Q: What does r2SCAN, at 300 K with vibrations give for tetragonal Zn2GeSiP4 (space group I-4)?
A: The phonon-corrected volume V at 300 K from the r2SCAN meta-GGA is 19.55 A^3/atom.